rSCAN gives MgAl₂GeN₄ (#6) a cell volume V (Z = 1) of 88.41 Å³ and a volume per atom of 11.05 Å³.
DFT-r2SCAN gives ScGaN₂ (#31) a cell volume V of 277.4 Å³, a number of atoms in the cell of 24 and a volume per atom of 11.56 Å³.
MACE-MPA-0 (machine-learned potential) predicts that Mo₂RuCo₅ (#38) has a cell volume V (Z = 2) of 192.7 Å³ and a volume per atom of 12.04 Å³.
PET-OMat-S (machine-learned potential) predicts that FeCo₂Pt (#225) has a cell volume V of 201.6 Å³ and a number of formula units Z of 4.
mBEEF predicts that Nb4VC2N3 (P-6m2) has a cell volume V (Z = 1) of 105.4 Å³.
DFT-r2SCAN predicts that Ag2Cu (P4/mmm) has a cell volume V (Z = 2) of 92.16 Å³.
r2SCAN+SOC gives Ti₃Ta₃C₂N₄ (#156) a cell volume V of 123.3 Å³ and a number of atoms in the cell of 12.
DFT-PBEsol predicts that diamond-cubic Ge (Fd-3m) has a cell volume V (8 atoms) of 182.6 Å³ and a volume per atom of 22.83 Å³.
DFT-r2SCAN gives Tl₂Hg₃Te₄ (#15) a cell volume V (Z = 4) of 1237 Å³.
vdW-DF2 predicts that Cu₂SnSb (#187) has a cell volume V of 91.68 Å³ and a number of atoms in the cell of 4.
r2SCAN+rVV10 predicts that TiAuZnIn (#216) has a cell volume V of 276.3 Å³ and a number of atoms in the cell of 16.
DFT-HSE06 predicts that KCdBiCl₆ (#149) has a cell volume V of 291.9 Å³ and a number of formula units Z of 1.
SCAN predicts that Nb₂VMo (#216) has a cell volume V (16 atoms) of 258.9 Å³.
DFT-r2SCAN gives NbPt3 (I4/mmm) a cell volume V (Z = 2) of 125.3 Å³ and a volume per atom of 15.66 Å³.
BEEF-vdW predicts that Mo₈NbW (#2) has a cell volume V of 161.2 Å³ and a number of atoms in the cell of 10.
DFT-r2SCAN predicts that rock-salt titanium mononitride (#225) has a cell volume V (8 atoms) of 75.84 Å³.
r2SCAN+rVV10 predicts that K6ZnAs2Te (R-3m) has a cell volume V (hexagonal axes) of 1146 Å³ and a number of formula units Z of 3.
MACE-MPA-0 (machine-learned potential) gives NbNi3 (P63/mmc) a cell volume V of 99.52 Å³ and a number of formula units Z of 2.
DFT-r2SCAN gives Ni2Ge (P-1) a cell volume V (Z = 2) of 69.84 Å³.
PET-MAD-S 1.6 (machine-learned potential) gives BaPb₂F₆ (#71) a cell volume V (18 atoms) of 327.2 Å³.
DFT-r2SCAN gives Ba₃In₂As₃P (#5) a cell volume V (36 atoms) of 1154 Å³.
DFT-r2SCAN gives Pd₂HfO₅ (#10) a cell volume V (Z = 10) of 947.2 Å³ and a volume per atom of 11.84 Å³.
DFT (LDA) predicts that AgZn2GaS4 (I-42m) has a cell volume V (Z = 2) of 311.5 Å³.
DFT-r2SCAN predicts that RbP₃O₈ (#7) has a cell volume V of 431.5 Å³ and a number of atoms in the cell of 24.